Computed values

PdNb2S4Se2 (space group C2/m), +1% uniaxial strain along [010] by OFR2 → density of states within about 0.2 eV of the Fermi energy 0.174 states/eV per atom
BaSr2Cd (space group I4/mmm) by HISS → density of states within about 0.2 eV of the Fermi energy 0.871 states/eV per atom, G$_{VRH}$ 9.67 GPa, Young's modulus (Voigt–Reuss–Hill average) 23.67 GPa, elastic constant C$_{11}$ 26.84 GPa, elastic constant C$_{12}$ 7.39 GPa, elastic constant C$_{13}$ 9.53 GPa
C54 titanium digermanide (space group Fddd), +1% biaxial strain in the (001) plane by HSE03 → density of states within about 0.2 eV of the Fermi energy 0.291 states/eV per atom, ΔE vs. the undeformed cell 1.707 meV per atom, average in-plane stress (tensile positive) 1.882 GPa
RuCo$_{4}$Ag$_{3}$ (space group Pmmm) by DFT (r2SCAN) → density of states within about 0.2 eV of the Fermi energy 0.587 states/eV per atom, electron spin polarization in an energy window around E$_{F}$ -50.50 %, highest spin magnetic moment among all atomic sites 2.065 μB